## Sc2Zn3Al (P63/mmc)
DFT (r2SCAN) results
modulus of rigidity: 64.5 GPa
elastic modulus (E): 157 GPa
Poisson's ratio: 0.22
ρ: 5.15 g/cm^3
bulk modulus: 92.3 GPa
Ranganathan–Ostoja-Starzewski anisotropy index: 0.01

## Mo3Al2Ge4 (C2, no. 5)
DFT (r2SCAN) results
modulus of rigidity: 127 GPa
elastic modulus (E): 308 GPa

## FeCoGe2 (P-3m1, no. 164)
DFT (r2SCAN) results
modulus of rigidity: 57 GPa
elastic modulus (E): 149 GPa

## Ti6Fe5Ir (Immm)
DFT (r2SCAN) results
modulus of rigidity: 82.3 GPa
elastic modulus (E): 190 GPa
Poisson's ratio: 0.15
ρ: 7.81 g/cm^3
bulk modulus: 90.5 GPa
Ranganathan–Ostoja-Starzewski anisotropy index: 0.01

## La4Ir6O19 (I23, no. 197)
DFT (r2SCAN) results
modulus of rigidity: 63.2 GPa
elastic modulus (E): 164 GPa
Poisson's ratio: 0.30
ρ: 8.98 g/cm^3
bulk modulus: 137 GPa
Ranganathan–Ostoja-Starzewski anisotropy index: 0.55

## Ti5Ir (Cmmm)
DFT (r2SCAN) results
modulus of rigidity: 51.9 GPa
elastic modulus (E): 138 GPa
Poisson's ratio: 0.33
ρ: 7.36 g/cm^3
bulk modulus: 137 GPa
Ranganathan–Ostoja-Starzewski anisotropy index: 0.31

## C10H20O2Si (P-1, no. 2)
r2SCAN+rVV10 results
modulus of rigidity: 7.4 GPa
elastic modulus (E): 18.6 GPa
Poisson's ratio: 0.27
ρ: 1.30 g/cm^3
bulk modulus: 13.0 GPa
Ranganathan–Ostoja-Starzewski anisotropy index: 2.4

## ScTiNi (Pnma, no. 62)
DFT (r2SCAN) results
modulus of rigidity: 43.0 GPa
elastic modulus (E): 114 GPa
Poisson's ratio: 0.33
ρ: 5.01 g/cm^3
bulk modulus: 113 GPa
Ranganathan–Ostoja-Starzewski anisotropy index: 0.50

## ZrRh6Si4 (P-6m2, no. 187)
DFT (r2SCAN) results
modulus of rigidity: 96.8 GPa
elastic modulus (E): 255 GPa
Poisson's ratio: 0.32
ρ: 8.81 g/cm^3
bulk modulus: 236 GPa
Ranganathan–Ostoja-Starzewski anisotropy index: 0.19

## Sc4ZrN5 (P6_3/mmc, no. 194)
DFT (r2SCAN) results
modulus of rigidity: 166 GPa
elastic modulus (E): 398 GPa

## La2O2(SeO4) (C2/c)
DFT (r2SCAN) results
modulus of rigidity: 41.1 GPa
elastic modulus (E): 110 GPa
Poisson's ratio: 0.33
ρ: 5.81 g/cm^3
bulk modulus: 109 GPa
Ranganathan–Ostoja-Starzewski anisotropy index: 0.68

## Nb2WPd (Cmmm, no. 65)
DFT (r2SCAN) results
modulus of rigidity: 72.0 GPa
elastic modulus (E): 195 GPa
Poisson's ratio: 0.35
ρ: 12 g/cm^3
bulk modulus: 220 GPa
Ranganathan–Ostoja-Starzewski anisotropy index: 0.83

## CaTa4Se8 (R-3m, no. 166)
DFT (r2SCAN) results
modulus of rigidity: 27.2 GPa
elastic modulus (E): 67.6 GPa
Poisson's ratio: 0.24
ρ: 7.42 g/cm^3
bulk modulus: 39.5 GPa
Ranganathan–Ostoja-Starzewski anisotropy index: 2.1

## EuPdIn (Pnma, no. 62)
DFT (r2SCAN) results
modulus of rigidity: 23.5 GPa
elastic modulus (E): 63.1 GPa
Poisson's ratio: 0.34
ρ: 8.73 g/cm^3
bulk modulus: 66.3 GPa
Ranganathan–Ostoja-Starzewski anisotropy index: 0.74

## La2Au3 (Cmcm)
DFT (r2SCAN) results
modulus of rigidity: 12.6 GPa
elastic modulus (E): 35.8 GPa
Poisson's ratio: 0.42
ρ: 11.1 g/cm^3
bulk modulus: 68.3 GPa
Ranganathan–Ostoja-Starzewski anisotropy index: 2.6

## CaBi2O3(TeO3) (R3, no. 146)
DFT (r2SCAN) results
modulus of rigidity: 11.8 GPa
elastic modulus (E): 32.5 GPa
Poisson's ratio: 0.37
ρ: 7.15 g/cm^3
bulk modulus: 30.2 GPa
Ranganathan–Ostoja-Starzewski anisotropy index: 37

## GeW17Se36 (P-6m2, no. 187)
r2SCAN+rVV10 results
modulus of rigidity: 36 GPa
elastic modulus (E): 87 GPa

## YMg5Ag (Cmcm, no. 63)
DFT (r2SCAN) results
modulus of rigidity: 24.2 GPa
elastic modulus (E): 62.1 GPa
Poisson's ratio: 0.28
ρ: 3.31 g/cm^3
bulk modulus: 47.3 GPa
Ranganathan–Ostoja-Starzewski anisotropy index: 1.6

## CrB-type HfAl (Cmcm)
DFT (r2SCAN) results
modulus of rigidity: 81.7 GPa
elastic modulus (E): 201 GPa
Poisson's ratio: 0.23
ρ: 9.09 g/cm^3
bulk modulus: 124 GPa
Ranganathan–Ostoja-Starzewski anisotropy index: 0.58
experiment: density = 9.042 g/cm³ (X-ray)

## Mg2Cr2O7 (C2/m, no. 12)
r2SCAN+U results
modulus of rigidity: 55.6 GPa
elastic modulus (E): 145 GPa
Poisson's ratio: 0.31
ρ: 3.41 g/cm^3
bulk modulus: 125 GPa
Ranganathan–Ostoja-Starzewski anisotropy index: 0.30

## SrPdCuGa (R3m, no. 160)
DFT (r2SCAN) results
modulus of rigidity: 25.2 GPa
elastic modulus (E): 66.6 GPa
Poisson's ratio: 0.32
ρ: 6.28 g/cm^3
bulk modulus: 59.2 GPa
Ranganathan–Ostoja-Starzewski anisotropy index: 1.6

## CaMg9Ga3 (C2/m, no. 12)
DFT (r2SCAN) results
modulus of rigidity: 23.1 GPa
elastic modulus (E): 59.0 GPa
Poisson's ratio: 0.28
ρ: 2.76 g/cm^3
bulk modulus: 43.8 GPa
Ranganathan–Ostoja-Starzewski anisotropy index: 0.24

## PdBi3 (Im-3, no. 204)
r2SCAN+rVV10 results
modulus of rigidity: 21.7 GPa
elastic modulus (E): 58.9 GPa
Poisson's ratio: 0.36
ρ: 10.3 g/cm^3
bulk modulus: 69.0 GPa
Ranganathan–Ostoja-Starzewski anisotropy index: 0.51

## Ti2AuSi2 (P4/mbm)
DFT (r2SCAN) results
modulus of rigidity: 88.8 GPa
elastic modulus (E): 224 GPa
Poisson's ratio: 0.26
ρ: 7.67 g/cm^3
bulk modulus: 157 GPa
Ranganathan–Ostoja-Starzewski anisotropy index: 0.46

## BaSrSi (Pnma, no. 62)
DFT (r2SCAN) results
modulus of rigidity: 12.4 GPa
elastic modulus (E): 31.6 GPa
Poisson's ratio: 0.28
ρ: 3.85 g/cm^3
bulk modulus: 23.6 GPa
Ranganathan–Ostoja-Starzewski anisotropy index: 0.55

## Ir2Au4Be3 (I4/mmm, no. 139)
DFT (r2SCAN) results
modulus of rigidity: 55 GPa
elastic modulus (E): 150 GPa

## Sr4Te3Se (P2/c)
r2SCAN+rVV10 results
modulus of rigidity: 24.8 GPa
elastic modulus (E): 61.3 GPa
Poisson's ratio: 0.24
ρ: 4.77 g/cm^3
bulk modulus: 38.7 GPa
Ranganathan–Ostoja-Starzewski anisotropy index: 0.88

## ordered MnHf0.5Ti0.5O3 (R3, no. 146)
r2SCAN+U results
modulus of rigidity: 82.1 GPa
elastic modulus (E): 215 GPa
Poisson's ratio: 0.31
ρ: 6.31 g/cm^3
bulk modulus: 184 GPa
Ranganathan–Ostoja-Starzewski anisotropy index: 0.09

## Sc2CuGa8 (P4/mmm)
DFT (r2SCAN) results
modulus of rigidity: 37 GPa
elastic modulus (E): 97 GPa

## YSnOS2 (P4/nmm, no. 129)
r2SCAN+rVV10 results
modulus of rigidity: 32.9 GPa
elastic modulus (E): 84.3 GPa
Poisson's ratio: 0.28
ρ: 4.78 g/cm^3
bulk modulus: 54.4 GPa
Ranganathan–Ostoja-Starzewski anisotropy index: 2.0

## AgPS (Pnma, no. 62)
r2SCAN+rVV10 results
modulus of rigidity: 16 GPa
elastic modulus (E): 45 GPa

## lanthanum oxysulfate (La2O2(SO4)) (C2/c, no. 15)
r2SCAN+rVV10 results
modulus of rigidity: 44 GPa
elastic modulus (E): 117 GPa